Formula, Symmetry, Case, Functional, Remark, Result
Cs4Ce3PuSe8, R-3m, -, r2SCAN+rVV10, -, E_hull 1 meV atom⁻¹; E_coh per atom 4.57 eV atom⁻¹; crystal density 5.48 g cm⁻³
ordered Ba3As0.5P1.5, R3, -, r2SCAN+rVV10 and r2SCAN, -, elastic constant C15 0.3 GPa
Mg(BF4)2, C2/c, -, r2SCAN+rVV10, -, absolute value of the nuclear quadrupole coupling constant of boron 0.813 MHz; highest pure quadrupole resonance frequency of boron 0.407 MHz
Hg2Zn4TeSSe4, C2, -, r²SCAN, -, formation energy from the elements -0.60 eV atom⁻¹
MnIr2Ni6, P-1, "(001) slab, 10.8 Å thin film", r2SCAN+rVV10, not the ground state, net spin moment 1.01 μB/atom
Cu2SnS3, Cc, -, r2SCANh, -, calculated min. direct gap 0.55 eV
Zr4Nb2C3As3, C2/c, -, r²SCAN, -, formation energy from the elements -1.02 eV atom⁻¹
Hf2RuZn, P4/mmm, -, optB88-vdW, -, "near-Fermi-level density of states (DOS, window half-width ≈ 0.4 eV) 0.526 states/eV per atom"
MnAl(HPO4)2(OH)·6H2O, P-1, -, r2SCAN+U+rVV10, -, elastic constant C44 22.2 GPa; elastic constant C55 35.9 GPa; elastic constant C66 20.5 GPa; elastic constant C14 0.1 GPa; elastic constant C15 2.2 GPa; elastic constant C16 -3.7 GPa
VPt3, Pm-3m, uniaxial [001] strain of -3%, HISS, -, calculated band gap 0.00 eV
FrNa2BS3, Pmmn, -, r2SCAN+rVV10, -, E_hull 0.0 meV atom⁻¹; crystal density 3.60 g cm⁻³; SOC-corrected formation energy -1.167 eV atom⁻¹
Hf3Mo3As2P, P-62m, -, r²SCAN, -, modulus of elasticity in shear 116 GPa; Young's modulus of elasticity 291 GPa; ν 0.26; crystal density 11.3 g cm⁻³; bulk modulus B 201 GPa; universal anisotropy index A^U 0.08